Simulation summary

Task: estimate the r2SCAN+U result for RbYPuCl6 (P-31c, no. 163).
Answer: electric field gradient (EFG) Vzz at chlorine nuclei -3.23 ×10²¹ V/m², chlorine electric field gradient (EFG) asymmetry parameter 0.72, magnitude of e²qQ/h at the Cl site 6.39 MHz and highest nuclear quadrupole resonance frequency of chlorine 3.46 MHz

Task: estimate the DFT-r2SCAN result for the Ba–Lu complex (Ba(Hf)–Lu(Hf)) in monoclinic hafnium oxide (remark: the host may rearrange around Ba_Hf–Lu_Hf(0); the host may rearrange around Ba_Hf–Lu_Hf(-1)).
Answer: acceptor ionization energy (0/-1) 0.26 eV

Task: estimate the DFT-r2SCAN result for HfTi2Ni2Pd2As4 (Pm, no. 6).
Answer: average volume of hafnium atoms by Bader partitioning 13.1 Å³, average volume of titanium atoms by Bader partitioning 10.5 Å³, average volume of nickel atoms by Bader partitioning 12.4 Å³, average volume of palladium atoms by Bader partitioning 18.1 Å³ and average volume of arsenic atoms by Bader partitioning 20.3 Å³

Q: What does DFT-r2SCAN give for Zn on 6H-SiC(000-1)?
A: The specific interfacial energy is 1.62 J/m2.